BaHfN2(001) [P4/nmm] covered by ZnGa2O4(100) [Fd-3m] by r2SCAN+rVV10 → shortest distance across 1.88 Å, interface dipole 3.40 eV
C6 N4 O1 (space group P21/c) by r2SCAN+rVV10 → energy above hull 761 meV/atom, cohesive energy 5.65 eV/atom, density 1.56 g/cm³
Ba1 Hg1 S2 (space group R-3m) by r2SCAN → lowest optical phonon at the zone centre (negative if imaginary) 58.33 cm⁻¹
Ge1 Mg2 N4 Si1 (space group Pmn21), Ge-on-Si antisite defect (Ge_Si), Δμ at the growth limit of lowest defect ΔHf by r2SCAN with HSE06 band edges → formation energy with Fermi level at valence band top (charge 0) 0.06 eV
ordered Mg0.5Zn4.5Cu (space group P6/mmm) by r2SCAN (remark: metallic, and in good metals electrons carry most of the heat) → bulk over shear modulus 2.26, longitudinal sound speed 4.47 km/s, transverse sound speed 2.36 km/s, mean sound speed 2.64 km/s, Debye temperature 323 K, minimum lattice thermal conductivity 0.87 W/(m K)
HfTaTe4 (space group C2/m) by r2SCAN+rVV10 → field gradient Vzz (Hf) -14.7 ×10²¹ V/m², field gradient's asymmetry (Hf) 0.24, quadrupole coupling size (Hf) 1202 MHz, highest NQR line (Hf) 256 MHz, field gradient Vzz (Ta) -16.5 ×10²¹ V/m², field gradient's asymmetry (Ta) 0.33
TmNi2SbO6 (space group R3) by r2SCAN+U → volume 11 Å³ per atom
Nb4 O5 (space group P42/nmc) by PBEsol → net moment 0.0 μB per atom
Cl4 Cs2 Cu1 (space group Pnma) by r2SCANh → calculated band gap 2.0 eV
ordered Hg0.25Zn0.75S (space group Pmn21), (010) slab, Zn2S2-terminated, with S beneath by r2SCAN → surface energy 0.5 J/m²
P1 S1 Sb1 (space group P1) by r2SCAN and r2SCAN+rVV10 (remark: signs depend on the cell's orientation) → Pockels coefficient (r63) 1.99 pm/V, Pockels coefficient (r53) -1.68 pm/V, Pockels coefficient (r13) -1.37 pm/V, Pockels coefficient (r52) 1.37 pm/V, Pockels coefficient (r31) -0.77 pm/V, Pockels coefficient (r43) 0.39 pm/V
Br4 Cr1 Fr2 (space group I4/mmm) by r2SCAN+U+rVV10 → permittivity at 633 nm (ε1) 2.7, permittivity at 633 nm (ε2) 0.05
Fr1 Gd1 Mn1 Se3 (space group Cmcm) by r2SCAN+rVV10 → distance to the next valence band of its spin 0.00 eV
Cu4 Ge1 S8 Si1 Zn2 (space group Pm) by SevenNet-l3i5 (machine-learned potential) → energy of formation -0.5 eV per atom
MnHC2O3 (space group P21/c) by r2SCAN → shear modulus 18.7 GPa, Young's modulus 50.1 GPa, Poisson ratio 0.34, density 2.91 g/cm³, hydrostatic bulk modulus 47.8 GPa, universal anisotropy index 3.6
PdSb on amorphous ZrO2 by r2SCAN (remark: a learned potential made the glass; this method failed a lab check: effective work function on HfO₂) → effective work function 4.828 eV